{"formula": "CeIn3 (Pm-3m, AuCu3 type)", "source": "measured", "Sommerfeld coefficient [mJ/(mol K²)]": 140}
{"formula": "Nb0.9844Ta0.0156", "source": "measured", "Sommerfeld coefficient [mJ/(mol K²)]": 7.93}
{"formula": "K (bcc)", "source": "measured", "Sommerfeld coefficient [mJ/(mol K²)]": 2.1}
{"formula": "MnSi (P213, B20, helical magnetic state)", "source": "measured", "Sommerfeld coefficient [mJ/(mol K²)]": 36}
{"formula": "Re0.70Os0.30 (P63/mmc, A3 (hcp))", "source": "measured", "Sommerfeld coefficient [mJ/(mol K²)]": 2.05}
{"formula": "Fe (Im-3m, α, from c/T vs T^2 intercept, not corrected for spin-wave contribution)", "source": "measured", "Sommerfeld coefficient [mJ/(mol K²)]": 4.78}
{"formula": "CeOs2 (P63/mmc, MgZn2 type, normal state, extrapolated from above Tc)", "source": "measured", "Sommerfeld coefficient [mJ/(mol K²)]": 21.99}
{"formula": "Au (Fm-3m, fcc)", "source": "measured", "Sommerfeld coefficient [mJ/(mol K²)]": 0.75}
{"formula": "Nb", "source": "measured", "Sommerfeld coefficient [mJ/(mol K²)]": 7.66}
{"formula": "Ti (normal state, critically selected value)", "source": "measured", "Sommerfeld coefficient [mJ/(mol K²)]": 3.32}
{"formula": "Pu0.7U0.3Al2 (from fit below 15 K)", "source": "measured", "Sommerfeld coefficient [mJ/(mol K²)]": 260.1}
{"formula": "URhSb (F-43m, MgAgAs type, low-temperature C/T, lowest T or extrapolated to 0 K)", "source": "measured", "Sommerfeld coefficient [mJ/(mol K²)]": 2.1}
{"formula": "In (tetragonal)", "source": "measured", "Sommerfeld coefficient [mJ/(mol K²)]": 1.69}
{"formula": "UBe13 (Fm-3c, NaZn13 type, normal state)", "source": "measured", "Sommerfeld coefficient [mJ/(mol K²)]": 1100}
{"formula": "CeAl3 (C/T at 0.35 K, 0.35 K)", "source": "measured", "Sommerfeld coefficient [mJ/(mol K²)]": 1800}
{"formula": "Ce7Rh3 (from above the ordering temperature)", "source": "measured", "Sommerfeld coefficient [mJ/(mol K²)]": 1120}